Calculated properties

r²SCAN run on tetragonal erbium nickel silicide (ErNi2Si2) in I4/mmm, #139 finished: E_hull = 0.0 meV/atom, Fermi-level density of states = 0.60 per eV per atom, unrenormalized Sommerfeld coefficient γ0 = 7.05 mJ/(mol K²), ρ = 7.80 g/cm3
r²SCAN run on monoclinic Y2Rh3Al9 intermetallic in C2/c, #15 finished: E_hull = 0.0 meV/atom, cohesive energy of the solid = 4.96 eV per atom, Fermi-level density of states = 0.33 per eV per atom, unrenormalized Sommerfeld coefficient γ0 = 10.8 mJ/(mol K²), ρ = 5.22 g/cm3